DFT results

Within r²SCAN, the 155Gd Mössbauer spectrum of Gd3AuO6 (P-1) is found to have a mean isomer shift against a source in SmPd3 of 0.52 mm/s.